First-principles data

We ran r²SCAN + spin-orbit coupling on K2HgSiS4 in C2 and found that its r2SCAN band gap with spin-orbit coupling is 2.59 eV.